Simulation summary

| Crystal | System | Theory | Calculated electronic band gap of the bands employed [eV] |
|---|---|---|---|
| ilmenite NaNbO3 | temperature: 300, carriers: holes, doping: 19 | r2SCAN's bands with HSE06's correction to the gap (without spin-orbit coupling) | 5.60 |